r2SCAN+U predicts that a disordered solid solution of BaCo0.25Cr0.75P2O7 in #2 has a mean sizes of spin moments in atomic spheres (Co) of 2.60 μB and a mean sizes of spin moments in atomic spheres (Cr) of 3.12 μB.
r2SCAN gives a disordered solid solution of Sr1.5Ca2.5IrO6 in #167 a mean sizes of spin moments in atomic spheres (Ir) of 0.46 μB and a mean sizes of spin moments in atomic spheres (O) of 0.05 μB.
r2SCAN+rVV10 predicts that a random alloy of Mo0.95Mn0.05Te2 in P63/mmc has a mean sizes of spin moments in atomic spheres (Mo) of 0.08 μB and a mean sizes of spin moments in atomic spheres (Mn) of 3.05 μB.
r2SCAN predicts that a disordered solid solution of V0.5Ti0.5Au4 in #87 has a mean sizes of spin moments in atomic spheres (Ti) of 0.10 μB and a mean sizes of spin moments in atomic spheres (V) of 2.32 μB.
r2SCAN+U gives a disordered solid solution of Al1.25V0.75O3 in #15 a mean sizes of spin moments in atomic spheres (V) of 1.47 μB.
r2SCAN+rVV10 predicts that a disordered solid solution of Ti0.133Hg0.867Se in #216 has a mean sizes of spin moments in atomic spheres (Ti) of 1.19 μB.
r2SCAN predicts that a disordered solid solution of Co2Fe0.5Mn0.5Al in #225 has a mean sizes of spin moments in atomic spheres (Co) of 1.10 μB, a mean sizes of spin moments in atomic spheres (Fe) of 2.88 μB, a mean sizes of spin moments in atomic spheres (Mn) of 2.99 μB and a mean sizes of spin moments in atomic spheres (Al) of 0.10 μB.
r2SCAN+U gives a disordered solid solution of Bi2Fe2Al2O9 in #55 a mean sizes of spin moments in atomic spheres (Fe) of 3.84 μB and a mean sizes of spin moments in atomic spheres (O) of 0.07 μB.
r2SCAN gives a random alloy of Fe0.5Y0.5Pd3 in Pm-3m a mean sizes of spin moments in atomic spheres (Fe) of 3.62 μB and a mean sizes of spin moments in atomic spheres (Pd) of 0.17 μB.
r2SCAN gives a disordered solid solution of ZrV0.5Zn1.5 in #227 a mean sizes of spin moments in atomic spheres (Zr) of 0.40 μB and a mean sizes of spin moments in atomic spheres (V) of 1.37 μB.
r2SCAN gives a disordered solid solution of Co0.25Al3.75C3 in #166 a mean sizes of spin moments in atomic spheres (Co) of 1.50 μB.
r2SCAN+U predicts that a disordered solid solution of LuNi0.5V0.5O3 in #62 has a mean sizes of spin moments in atomic spheres (Ni) of 1.66 μB and a mean sizes of spin moments in atomic spheres (V) of 0.82 μB.
r2SCAN gives a random alloy of Nb1.25Fe0.75O5 in C2/c a mean sizes of spin moments in atomic spheres (Fe) of 2.00 μB and a mean sizes of spin moments in atomic spheres (O) of 0.07 μB.
r2SCAN+U gives a disordered solid solution of GdGa0.125V0.875O3 in #62 a mean sizes of spin moments in atomic spheres (Gd) of 6.84 μB and a mean sizes of spin moments in atomic spheres (V) of 1.51 μB.
r2SCAN+U predicts that a disordered solid solution of YAl0.25V0.75O3 in #62 has a mean sizes of spin moments in atomic spheres (V) of 1.51 μB.
r2SCAN gives a disordered solid solution of La0.5Ce0.5Fe2P2 in #139 a mean sizes of spin moments in atomic spheres (Ce) of 0.99 μB and a mean sizes of spin moments in atomic spheres (Fe) of 2.33 μB.